{"formula": "HZO", "sg": "#65", "case": "V_Hf", "xc": "HSE06", "transition level ε(+2/+1) measured from the VBM [eV]": 0.03, "transition level ε(+2/+1) measured down from the CBM [eV]": 5.28, "transition level ε(+1/0) measured from the VBM [eV]": 1.14, "transition level ε(+1/0) measured down from the CBM [eV]": 4.16, "transition level ε(0/-1) measured from the VBM [eV]": 1.15, "transition level ε(0/-1) measured down from the CBM [eV]": 4.16}